Calculated properties

With DFT-LDA, we obtain for Li2ZnCl2Br2 (No. 65) an average electronic part of the relative permittivity of 3.616 and a direction-averaged n(0) of 1.902.

With DFT (PBEsol), we obtain for Cs3KH4S4 (No. 160) an average electronic part of the relative permittivity of 2.971, a direction-averaged n(0) of 1.724 and a linear birefringence (e-ray index minus o-ray index) of -0.091.

With DFT (PBEsol), we obtain for Mg2Zn3Se4Te (No. 44) (remark: doubtful) an average electronic part of the relative permittivity of 6.533 and a direction-averaged n(0) of 2.556.

With r2SCAN meta-GGA, we obtain for CdSc2O4 (Fd-3m) an average electronic part of the relative permittivity of 4.198, a direction-averaged n(0) of 2.049 and a linear birefringence (e-ray index minus o-ray index) of 0.000.

Calculations on rhombohedral KNbO3 (No. 160) (-1% biaxial strain in the (0001) plane) with DFT-LDA yield an average electronic part of the relative permittivity of 5.423, a direction-averaged n(0) of 2.329 and a linear birefringence (e-ray index minus o-ray index) of -0.084. In experiments on unstrained KNbO3 (Amm2), the electronic permittivity is 4.69 and the refractive index is 2.2 (single crystal, at 633 nm). In experiments on unstrained KNbO3 (orthorhombic, Amm2), the size of the birefringence is 0.1323 (single crystal, at 1064 nm).

Calculations on the lithium lutetium carbide LiLuC (No. 216) with DFT (PBEsol) (remark: doubtful) yield an average electronic part of the relative permittivity of 12.09 and a direction-averaged n(0) of 3.477.

Calculations on MgZn3S2Se2 (No. 5) with DFT (PBEsol) yield an average electronic part of the relative permittivity of 6.081 and a direction-averaged n(0) of 2.466.

Calculations on CsRb3N6I2 (P4) with r2SCAN meta-GGA yield an average electronic part of the relative permittivity of 2.758, a direction-averaged n(0) of 1.661 and a linear birefringence (e-ray index minus o-ray index) of -0.113.

With r2SCAN+D3(BJ)-ATM, we obtain for ZnSiSe3 (No. 148) an average electronic part of the relative permittivity of 8.106 and a direction-averaged n(0) of 2.847.

With DFT (PBEsol), we obtain for BaSrC4 (P-1) an average electronic part of the relative permittivity of 3.732 and a direction-averaged n(0) of 1.932.

Calculations on the sodium thallium iodide Na3TlI4 (No. 65) with r2SCAN+D3(BJ) yield an average electronic part of the relative permittivity of 3.731 and a direction-averaged n(0) of 1.932.

Calculations on the rhodium aluminum sulfide RhAl3S6 (No. 148) (-0.8% uniaxial strain along [0001]) with DFT (PBEsol) (remark: doubtful) yield an average electronic part of the relative permittivity of 11.40 and a direction-averaged n(0) of 3.377.

Calculations on HfZr2GeO8 (No. 35) with GAM yield an average electronic part of the relative permittivity of 4.824 and a direction-averaged n(0) of 2.196.

With r2SCAN meta-GGA, we obtain for BaCa8P6 (R-3) an average electronic part of the relative permittivity of 6.288 and a direction-averaged n(0) of 2.508.

With HLE16, we obtain for InGa2AlO6 (R-3) (+1.5% biaxial strain in the (0001) plane, other dimensions held) an average electronic part of the relative permittivity of 3.443, a direction-averaged n(0) of 1.856 and a linear birefringence (e-ray index minus o-ray index) of -0.162.

Calculations on ilmenite MgTiO3 (+3% biaxial strain in the (11-20) plane) with r2SCAN+D3(BJ)-ATM yield an average electronic part of the relative permittivity of 4.355 and a direction-averaged n(0) of 2.087. In experiments on unstrained MgTiO3 (geikielite (hexagonal), R-3), the refractive index is 2.19 (mean index).

Calculations on the indium gallium aluminum phosphide InGaAlP3 (No. 156) with DFT (PBEsol) (remark: doubtful) yield an average electronic part of the relative permittivity of 10.05 and a direction-averaged n(0) of 3.170.

With EV93, we obtain for the strontium calcium oxide SrCa3O4 (No. 221) (+1% biaxial strain in the (001) plane) an average electronic part of the relative permittivity of 3.657, a direction-averaged n(0) of 1.912 and a linear birefringence (e-ray index minus o-ray index) of 0.005.

Calculations on GaTaO4 (F-43m) with AM05 yield an average electronic part of the relative permittivity of 2.324, a direction-averaged n(0) of 1.524 and a linear birefringence (e-ray index minus o-ray index) of 0.000.

With DFT (PBEsol), we obtain for cubic Hf3N4 (-1.5% uniaxial strain along [110]) (remark: doubtful) an average electronic part of the relative permittivity of 11.70 and a direction-averaged n(0) of 3.421.

Calculations on KNa5H4F2 (No. 65) with DFT (PBEsol) yield an average electronic part of the relative permittivity of 2.720 and a direction-averaged n(0) of 1.649.